DFT results

PBEsol predicts that monoclinic NaVO₂ [C2/m, No. 12] has a unit cell volume of 80.08 Å³, a number of formula units Z of 2 and a volume per atom of 10.01 Å³.
r2SCAN gives antiperovskite Sc₃InN [Pm-3m, No. 221] a cell volume of 88.40 Å³ and a number of formula units Z of 1.
M06-SX predicts that trigonal Pb₂Hg₃SnS₆ [P3m1, No. 156] has a unit cell volume of 282.3 Å³ and a number of formula units Z of 1.
PET-OMat-S (machine-learned potential) gives orthorhombic ZrGeSi [F222, No. 22] a unit cell volume (24 atoms) of 421.4 Å³ and a volume per atom of 17.56 Å³.
PBEsol gives rhombohedral Li₂GeMoS₆ [R-3, No. 148] a volume of the unit cell (hexagonal axes) of 515.7 Å³ and a number of formula units Z of 3.
r2SCAN gives LaFe2AsN [Cmcm] a cell volume V (20 atoms) of 286.0 Å³.
MACE-MPA-0+D3(BJ) (machine-learned potential) gives trigonal TlGaS₂ [P3m1, No. 156] a unit cell volume (Z = 2) of 197.4 Å³.
HSE06+D3 predicts that monoclinic Sb₂STe₂ [P2/m, No. 10] has a cell volume (10 atoms) of 298.4 Å³ and a volume per atom of 29.84 Å³.
MS-B86bl predicts that cubic Mo₃Rh [Pm-3n, No. 223] has a unit cell volume of 121.4 Å³ and a number of atoms in the cell of 8.
r2SCAN predicts that hexagonal LaTeF [P-6m2, No. 187] has a volume of the unit cell of 73.14 Å³, a number of formula units Z of 1 and a volume per atom of 24.38 Å³.
PBEsol predicts that ScAlO₃ perovskite has a unit cell volume (20 atoms) of 185.5 Å³.
PET-OMat-S (machine-learned potential) gives TaRuP [Pnma] a conventional cell volume of 170.3 Å³ and a number of atoms in the cell of 12.
PET-MAD-S 1.6 (machine-learned potential) gives tetragonal Sr₂Zn₃Ga₄Si [P-4m2, No. 115] a volume of the conventional unit cell of 199.4 Å³ and a number of formula units Z of 1.
r2SCAN predicts that tetragonal BaIrGe₃ [I4mm, No. 107] has a conventional cell volume (10 atoms) of 213.2 Å³ and a volume per atom of 21.32 Å³.
r2SCAN+D3(BJ)-ATM+SOC gives orthorhombic SbSF [Pnma, No. 62] a volume of the conventional unit cell of 226.8 Å³, a number of atoms in the cell of 12 and a volume per atom of 18.90 Å³.
rev-vdW-DF2 gives MnNbS4 [P2/m] a unit cell volume of 110.7 Å³ and a number of atoms in the cell of 6.
r2SCAN+SOC predicts that monoclinic TaMo₂CN₂ [Cm, No. 8] has a unit cell volume (12 atoms) of 124.9 Å³.
PBEsol predicts that tetragonal ZnCu₅ [P4/mmm, No. 123] has a cell volume V of 69.87 Å³, a number of formula units Z of 1 and a volume per atom of 11.65 Å³.
r2SCAN gives tetragonal CsCo₂S₄ [I4/m, No. 87] a volume of the unit cell of 352.0 Å³ and a number of atoms in the cell of 14.
MACE-MPA-0+D3(BJ) (machine-learned potential) predicts that tetragonal BeZn₃S₄ [P-4m2, No. 115] has a unit-cell volume (Z = 1) of 144.0 Å³.
MACE-MPA-0 (machine-learned potential) gives trigonal Ba₃Sc₂HfO₉ [P-3m1, No. 164] a conventional cell volume of 223.6 Å³ and a number of formula units Z of 1.
r2SCAN predicts that NiCu6Au12 [R-3] has a unit cell volume (hexagonal axes) of 877.2 Å³ and a number of atoms in the cell of 57.
r2SCAN+rVV10 predicts that monoclinic AlP₆N₁₁ [C2/m, No. 12] has a unit cell volume (Z = 2) of 353.2 Å³.
PBEsol predicts that hexagonal SrFI [P6₃/mmc, No. 194] has a cell volume V (Z = 2) of 151.8 Å³ and a volume per atom of 25.30 Å³.
BEEF-vdW gives SnPtS3Se [Pm] a unit cell volume of 145.8 Å³ and a number of formula units Z of 1.
PET-OMat-S (machine-learned potential) gives Ni2MnIn [Fm-3m] a unit cell volume (16 atoms) of 220.5 Å³ and a volume per atom of 13.78 Å³.
HSE06 gives MgCdZnPbS4 [I-4] a unit cell volume of 404.9 Å³ and a number of formula units Z of 2.
PBE predicts that rhombohedral In₇Te₁₀ [R32, No. 155] has a volume of the conventional unit cell (hexagonal axes) of 3999 Å³ and a number of atoms in the cell of 102.
PBEsol predicts that monoclinic Ca₂MgCd₃Sb₄ [Cm, No. 8] has a unit-cell volume of 557.2 Å³ and a number of atoms in the cell of 20.
PBEsol predicts that hexagonal Ge₃Sn [P-6m2, No. 187] has a unit-cell volume of 205.7 Å³ and a number of formula units Z of 2.
revPBE predicts that monoclinic HfTi₂O₆ [C2, No. 5] has a unit cell volume of 391.2 Å³ and a number of atoms in the cell of 18.
r2SCAN predicts that trigonal Ag₇Ga₂ [P-3m1, No. 164] has a cell volume V (9 atoms) of 153.6 Å³.